r2SCAN with independent particles and HSE06's gap, at long wavelengths gives CaCu2SiTe3S (Cm) a Δn(ω→0) in the IPA of 0.074 and a n(0) (IPA) of 2.80. r2SCAN+rVV10 with independent particles and HSE06's gap, at long wavelengths gives Ca1 Li2 S4 Si4 (P-3m1, #164) a Δn(ω→0) in the IPA of 0.044 and a n(0) (IPA) of 2.55. r2SCAN with independent particles and HSE06's gap, at long wavelengths predicts that O7 Sn4 Zn3 (Cmc2_1, #36) has a Δn(ω→0) in the IPA of 0.021 and a n(0) (IPA) of 2.17.